vdW-DF3-opt1 gives the (010) surface plane of zirconium ditelluride (C2/m) (thickness t = 5.8 Å) a calculated energy band gap of 0.00 eV. HSE gives Cd2PaNpO8 (Cmmm) a calculated energy band gap of 2.55 eV. HSE predicts that NiPdPt2 (P4/mmm) has a calculated energy band gap of 0.00 eV. HSE gives Li7IrO6 (R3) a calculated energy band gap of 1.60 eV. r²SCAN+rVV10 predicts that NaGaTeSe (Cc) has a calculated energy band gap of 2.21 eV. HSE predicts that CaPtGe (Pnma) has a calculated energy band gap of 0.00 eV. r²SCAN+rVV10 predicts that CsScUS5 (Cmcm) has a calculated energy band gap of 0.53 eV. GGA-PBEsol predicts that the (11-20) surface plane of Rb2NaIrCl6 (P-3m1) (thickness t = 14.0 Å) has a calculated energy band gap of 1.78 eV. HSE predicts that Cs3Cu2Br9 (R-3c) has a calculated energy band gap of 1.19 eV. MS-B86bl gives Ti5Mo4 (P-3m1) ((10-10)-plane biaxial strain: +1.2%) a calculated energy band gap of 0.00 eV. r²SCAN gives Ce2Se2BrCl (P-4m2) (1 + 1 superlattice) a calculated energy band gap of 0.00 eV. HSE gives a random substitutional alloy of LaV0.5Rh0.5O3 (P21/c) a calculated energy band gap of 2.12 eV.